Calculated properties

Q: What does r2SCAN+rVV10 give for NaAg2TcBr8 [P2/m]?
A: The Fermi-level DOS projected onto Ag 4d orbitals (per eV per Ag atom) is 0.44, the Fermi-level DOS projected onto Tc 4d orbitals (per eV per Tc atom) is 0.089 and the Fermi-level DOS projected onto Br 4p orbitals (per eV per Br atom) is 0.26.

Task: estimate the r²SCAN result for BaIr2PdGa4 [R-3m].
Answer: Fermi-level DOS projected onto Ba 5d orbitals (per eV per Ba atom) 0.40, Fermi-level DOS projected onto Ir 5d orbitals (per eV per Ir atom) 0.38, Fermi-level DOS projected onto Pd 4d orbitals (per eV per Pd atom) 0.15, Fermi-level DOS projected onto Ga 4s orbitals (per eV per Ga atom) 0.027 and Fermi-level DOS projected onto Ga 4p orbitals (per eV per Ga atom) 0.23